Calculated properties

## Ca<sub>3</sub>La<sub>6</sub>B<sub>2</sub>CSn<sub>3</sub> (space group C2/m)
DFT (PBEsol) results
unit cell volume (30 atoms): 813.8 Å³
volume per atom: 27.13 Å³

## CsY<sub>2</sub>S<sub>3</sub> (cesium yttrium sulfide) (space group P-3m1)
DFT (r2SCAN) results
unit cell volume: 156.8 Å³
number of formula units Z: 1

## Y3Ni2Ge4 (space group C2/m)
DFT (r2SCAN) results
unit cell volume: 348.7 Å³
number of formula units Z: 2

## AgGaSe2O8 (space group C2/m)
DFT (r2SCAN) results
unit cell volume (Z = 2): 319.7 Å³
volume per atom: 13.32 Å³

## sodium antimonite (space group Cc)
DFT (r2SCAN) results
unit cell volume: 251.7 Å³
number of formula units Z: 4

## monoclinic vanadium sesquioxide
r²SCAN+U results
unit cell volume: 202.8 Å³
number of formula units Z: 4
volume per atom: 10.14 Å³

## Ti<sub>2</sub>CoAuGe<sub>2</sub> (titanium cobalt gold germanide) (space group Pmn2<sub>1</sub>)
DFT (PBEsol) results
unit cell volume (Z = 2): 177.0 Å³

## SnSiO<sub>4</sub> (space group Pmma)
rigid-ion Morse (force field) results
unit cell volume: 268.7 Å³
number of formula units Z: 2
volume per atom: 22.39 Å³

## BAs (space group Fmm2)
DFT-LDA results
unit cell volume: 145.5 Å³
number of formula units Z: 4

## Cu<sub>3</sub>MnRu<sub>4</sub>O<sub>12</sub> (copper manganese ruthenium oxide) (space group Im-3)
DFT (r2SCAN) results
unit cell volume (40 atoms): 403.6 Å³
volume per atom: 10.09 Å³

## Sb2SeTe2 (space group R3m)
PBE+D3(BJ) results
unit cell volume (hexagonal axes, 15 atoms): 443.0 Å³
volume per atom: 29.53 Å³

## rock-salt titanium nitride
DFT (PBE) results
unit cell volume: 76.89 Å³
number of atoms in the cell: 8

## Nb-W compound Nb<sub>11</sub>W (space group Immm)
GFN1-xTB (tight binding) results
unit cell volume (Z = 2): 449.9 Å³

## CoAg2Cu (space group Pmm2)
DFT (PBEsol) results
unit cell volume (Z = 1): 55.78 Å³

## BaIrSnGe (barium iridium tin germanide) (space group P4/nmm)
DFT (r2SCAN) results
unit cell volume: 216.6 Å³
number of formula units Z: 2
volume per atom: 27.07 Å³

## MoNb2Ru3 (space group P4/mmm)
PET-OMat-S (machine-learned potential) results
unit cell volume: 94.18 Å³
number of atoms in the cell: 6

## smithsonite (zinc carbonate)
optB88-vdW results
unit cell volume (hexagonal axes, Z = 6): 286.5 Å³
volume per atom: 9.550 Å³

## Sb<sub>6</sub>O<sub>13</sub> (space group Imm2)
r²SCANh results
unit cell volume (Z = 2): 541.9 Å³
volume per atom: 14.26 Å³

## B1 gallium nitride
DFT (PBE) results
unit cell volume (Z = 4): 77.80 Å³

## Cs<sub>3</sub>NaSe (cesium sodium selenide) (space group Pm-3m)
DFT (r2SCAN) results
unit cell volume (5 atoms): 354.8 Å³

## MnCoGe (manganese cobalt germanide) (space group I4mm)
DFT-LDA results
unit cell volume: 67.18 Å³
number of atoms in the cell: 6

## Na<sub>2</sub>PdC<sub>2</sub> (sodium palladium carbide) (space group P-3m1)
DFT (r2SCAN) results
unit cell volume (5 atoms): 89.60 Å³

## CaTi<sub>4</sub>N<sub>5</sub> (calcium titanium nitride) (space group R-3m)
DFT (r2SCAN) results
unit cell volume (hexagonal axes, 30 atoms): 306.3 Å³

## NaInS2 (space group I41/amd)
r²SCAN+rVV10 results
unit cell volume (16 atoms): 329.8 Å³

## CdI2-type hafnium ditelluride
optB86b-vdW results
unit cell volume: 89.37 Å³
number of atoms in the cell: 3

## GdOI (space group Fddd)
PBE+U results
unit cell volume: 1138 Å³
number of atoms in the cell: 48
volume per atom: 23.71 Å³

## sodium manganese dioxide (space group P-1)
DFT (PBEsol) results
unit cell volume (Z = 1): 42.75 Å³

## Y4Bi3P (space group Cmmm)
r²SCAN+rVV10 results
unit cell volume: 462.6 Å³
number of atoms in the cell: 16

## Cs<sub>2</sub>HfF<sub>4</sub>Br<sub>2</sub> (space group C2/m)
DFT (r2SCAN) results
unit cell volume: 508.9 Å³
number of atoms in the cell: 18
volume per atom: 28.27 Å³

## GaAlSb<sub>2</sub> (gallium aluminum antimonide) (space group P3m1)
r²SCAN+rVV10 results
unit cell volume: 691.9 Å³
number of formula units Z: 6

## Pd<sub>8</sub>As<sub>2</sub>P (space group C2/m)
DFT (r2SCAN) results
unit cell volume (Z = 2): 332.6 Å³

## Ca-La-Pd-Zn compound CaLaPdZn<sub>2</sub> (space group Imm2)
HSEsol results
unit cell volume (10 atoms): 222.0 Å³
volume per atom: 22.20 Å³